Computed values

Q: What does r²SCAN shifted to the HSE06 gap give for Y3AmV4O16 (space group C222, #21)?
A: The onset of direct absorption at 1 per μm is 2.94 eV, the computed onset above band gap is 0.03 eV, the onset of direct absorption at 10 per μm is 4.91 eV, the direct absorption at 589 nm is 0.00 per μm and the efficiency of an ideal solar cell 0.5 μm thick by direct absorption is 1.6 %.

Q: What does r²SCAN shifted to the HSE06 gap give for Ba2SiO4 (space group Pnma)?
A: The onset of direct absorption at 1 per μm is 5.11 eV, the computed onset above band gap is 0.56 eV, the onset of direct absorption at 10 per μm is 6.66 eV, the direct absorption at 589 nm is 0.00 per μm and the efficiency of an ideal solar cell 0.5 μm thick by direct absorption is 0.0 %.